compound	space group	method	Fermi-level density of states [per eV per atom]
MnV4Si3	I4/mcm, tetragonal	r²SCAN	0.56
PdRh3La2P4	P-4m2, tetragonal	r²SCAN	0.48
Ga3Ni	Pnma, orthorhombic	r²SCAN	0.28
Cu4Y5La	P4/mmm, tetragonal	r²SCAN	0.74
FeMgB4	Pbam, orthorhombic	r²SCAN	0.015
PdIrMg4La2	Amm2, orthorhombic	r²SCAN	0.58
Ta5Ga3	I4/mcm	r²SCAN	0.52
Ir2RuTe6	C2/m, monoclinic	r²SCAN	0.14